Computed values

According to SevenNet-0 (machine-learned potential), Li4Sr3SnGeN6 (space group Cm) has a volume of the conventional unit cell of 421.9 Å³ and a number of formula units Z of 2.
At the DFT (r2SCAN) level, Mg4In5Ga (space group P-1) shows a unit cell volume of 225.5 Å³ and a number of atoms in the cell of 10.
According to DFT (r2SCAN), La2SbAs (space group R-3m) has a unit-cell volume (hexagonal axes) of 389.5 Å³ and a number of formula units Z of 3.
According to DFT (r2SCAN), intermetallic Ir3RhCu (space group Cm) has a volume of the conventional unit cell (10 atoms) of 136.4 Å³.
At the HSEsol level, hafnium carbide (Hf2C) (space group R-3m) shows a unit-cell volume (hexagonal axes) of 144.8 Å³ and a number of atoms in the cell of 9.
At the DFT (r2SCAN) level, GeSiO4 (space group Pmmm) shows a unit cell volume of 102.6 Å³, a number of atoms in the cell of 12 and a volume per atom of 8.553 Å³.
According to DFT (r2SCAN), HfZrNi2Au (space group Cmmm) has a cell volume of 319.8 Å³ and a number of atoms in the cell of 20.
At the MACE-MPA-0 (machine-learned potential) level, intermetallic Hf3TaIn8 (space group I4/mmm) shows a unit cell volume (24 atoms) of 552.2 Å³ and a volume per atom of 23.01 Å³.
At the r2SCAN+SOC level, intermetallic MoRuRhPt (space group Pmmm) shows a unit-cell volume (4 atoms) of 57.40 Å³.
According to BLYP, monoclinic WO3 (space group P21/c) (remark: doubtful) has a unit-cell volume (32 atoms) of 471.4 Å³.
According to DFT (PBEsol), indium gallium aluminum nitride (InGa3Al3N7) (space group Cm) has a conventional cell volume (Z = 2) of 321.5 Å³.
At the hybrid DFT (HSE06) level, intermetallic CoNiGa2 (space group P4/mmm) shows a unit cell volume (Z = 1) of 48.98 Å³.